{"compound": "CaAl2Si2-type BaMg2As2", "space_group": "P-3m1", "method": "PET-OMAD-S (machine-learned potential)", "unit cell volume [Å³]": 132.5, "number of formula units Z": 1}
{"compound": "CaYAgTe3", "space_group": "Cmcm", "method": "r2SCAN", "unit cell volume [Å³]": 717.4, "number of atoms in the cell": 24, "volume per atom [Å³]": 29.89}
{"compound": "ferroelectric lithium niobate", "method": "AM05", "unit cell volume (hexagonal axes, 30 atoms) [Å³]": 318.9}
{"compound": "MgYAg₂", "space_group": "P4/mmm, No. 123", "method": "HSEsol", "unit cell volume [Å³]": 83.14, "number of atoms in the cell": 4}
{"compound": "ThSi2-type yttrium disilicide", "method": "MS0", "unit cell volume (Z = 4) [Å³]": 229.7}
{"compound": "TaW2Nb", "space_group": "Pm", "method": "r2SCAN", "unit cell volume [Å³]": 67.12, "number of formula units Z": 1, "volume per atom [Å³]": 16.78}
{"compound": "Ti₄AuC₂As", "space_group": "P6̄m2, No. 187", "method": "r2SCAN", "unit cell volume [Å³]": 108.9, "number of formula units Z": 1, "volume per atom [Å³]": 13.61}
{"compound": "ScVO3", "space_group": "R3c", "method": "PET-OMat-S (machine-learned potential)", "unit cell volume (hexagonal axes, 30 atoms) [Å³]": 338.3}
{"compound": "Ta₆Sn₂As", "space_group": "P6̄2m, No. 189", "method": "PET-MAD-S 1.6 (machine-learned potential)", "unit cell volume (Z = 1) [Å³]": 165.1}
{"compound": "CaCuPbO₄", "space_group": "I4mm, No. 107", "method": "SevenNet-l3i5 (machine-learned potential)", "unit cell volume (14 atoms) [Å³]": 177.7, "volume per atom [Å³]": 12.69}
{"compound": "LuMoO4I", "space_group": "C2/m", "method": "PET-MAD-S 1.6 (machine-learned potential)", "unit cell volume (28 atoms) [Å³]": 525.9}
{"compound": "Ba2LaRuO6", "space_group": "R-3", "method": "optB88-vdW", "unit cell volume (hexagonal axes, 30 atoms) [Å³]": 478.9}
{"compound": "MgZnSn2O6", "space_group": "R3", "method": "SevenNet-0 (machine-learned potential)", "unit cell volume (hexagonal axes) [Å³]": 354.8, "number of atoms in the cell": 30}
{"compound": "HfSnO4", "space_group": "Cmmm", "method": "LDA", "unit cell volume (12 atoms) [Å³]": 144.6}
{"compound": "LiSrAs", "space_group": "Pnma", "method": "PBEsol", "unit cell volume (12 atoms) [Å³]": 270.0, "volume per atom [Å³]": 22.50}
{"compound": "OsSbS", "space_group": "P2₁/c, No. 14", "method": "HSE06", "unit cell volume [Å³]": 219.6, "number of atoms in the cell": 12, "volume per atom [Å³]": 18.30}